Simulation summary

HSE06 predicts that KMn15Se15I (Cm, No. 8) has a highest magnetic moment on any atom of 4.39 μB, a magnetization of 0.00 T and an energy of the lowest non-ferromagnetic order relative to the ferromagnetic state of -80 meV per magnetic atom. r2SCAN gives Cu2BeSnTe4 (I-4, No. 82) a bulk modulus B_0 of 54 GPa. r2SCAN predicts that a Zr2Ni6Cu(110) slab (C2/m, No. 12) (NSP calculation) has a surface energy σ of 2.33 J/m². r2SCAN predicts that HfF4 (P21/c) has a V_zz(Hf) of -5.64 ×10²¹ V/m², a η of the EFG at Hf of 0.98, a Hf NQCC (absolute value) of 460 MHz and a highest Hf NQR frequency of 88.3 MHz.